* Sr2Eu2SnF10 (I4/mmm): r2SCAN spontaneous magnetization 0.66 T, spin polarization at E_F 87 %